When ZnSrGe (P6₃/mmc) is calculated with r²SCAN, the resistivity times mean free path along worst axis is 280 ×10⁻¹⁶ Ω m².

We ran r²SCAN on Sc2Ir5GeB2 (P4/mbm) and found that its resistivity times mean free path along worst axis is 63.6 ×10⁻¹⁶ Ω m².

We ran r²SCAN on Pd5In2Ga (Pbam) and found that its resistivity times mean free path along worst axis is 20.0 ×10⁻¹⁶ Ω m².

When Al₈FeSc₂ (P4/mmm) is calculated with r²SCAN, the resistivity times mean free path along worst axis is 24.4 ×10⁻¹⁶ Ω m².

When ScCu9Sn2 (R-3m) is calculated with r²SCAN, the resistivity times mean free path along worst axis is 13.4 ×10⁻¹⁶ Ω m².

When TiCrMn₂Te₆ (R3) is calculated with r2SCAN+rVV10, the resistivity times mean free path along worst axis is 54.9 ×10⁻¹⁶ Ω m² and the spin polarisation of current is 78 %.

We ran r²SCAN on AlRu₆Hf₅ (Immm) and found that its resistivity times mean free path along worst axis is 27.0 ×10⁻¹⁶ Ω m².

We ran r²SCAN on Nb7W (I4/mmm) and found that its resistivity times mean free path along worst axis is 6.58 ×10⁻¹⁶ Ω m².